Within GGA-PBEsol, Al2As2InN (space group Imm2) is found to have a conventional cell volume of 235.0 Å³, a number of formula units Z of 2 and a volume per atom of 19.58 Å³. Within r²SCAN, Nb6Cr5Ni (space group Immm) is found to have a conventional cell volume of 351.2 Å³ and a number of formula units Z of 2. Within r²SCAN, Co3NiSi4 (space group Pm) is found to have a conventional cell volume (8 atoms) of 92.24 Å³. Tl3GeTe3 (space group R-3) was studied in optB88-vdW, where its conventional cell volume (hexagonal axes) equals 1626 Å³ and its number of formula units Z equals 6. GeHfLiRh (space group F-43m) was studied in WC, where its conventional cell volume (Z = 4) equals 236.6 Å³. Within SOGGA, Al2Te3 (space group I41md) is found to have a conventional cell volume (Z = 4) of 677.5 Å³ and a volume per atom of 33.88 Å³. AlAsCdS (space group R3m) was studied in HSE06, where its conventional cell volume (hexagonal axes, Z = 3) equals 287.0 Å³ and its volume per atom equals 23.92 Å³. Al2CdTe4 (space group I422) was studied in r²SCAN, where its conventional cell volume (14 atoms) equals 435.4 Å³. LaPo (space group Fm-3m) was studied in HSE06, where its conventional cell volume (8 atoms) equals 288.6 Å³. Within GGA-PBE, LaRhSr (space group P-3m1) is found to have a conventional cell volume (Z = 2) of 231.4 Å³. Within PBE+D3(BJ), S2SeZn3 (space group P3m1) is found to have a conventional cell volume of 122.7 Å³, a number of formula units Z of 1 and a volume per atom of 20.46 Å³. Within PET-OMAD-S (machine-learned potential), VW3 (space group P4/mmm) is found to have a conventional cell volume of 60.17 Å³, a number of atoms in the cell of 4 and a volume per atom of 15.04 Å³. La2RhAgZn (space group P21/m) was studied in r²SCAN, where its conventional cell volume equals 245.5 Å³ and its number of formula units Z equals 2. Fe4MnSi3 (space group Im-3m) was studied in r²SCAN, where its conventional cell volume (Z = 2) equals 166.1 Å³ and its volume per atom equals 10.38 Å³. AmFeNaO6W (space group P21) was studied in r2SCAN+U, where its conventional cell volume (Z = 2) equals 240.2 Å³ and its volume per atom equals 12.01 Å³. Cu (space group Fm-3m) was studied in GGA-PBE, where its conventional cell volume equals 47.36 Å³ and its number of atoms in the cell equals 4.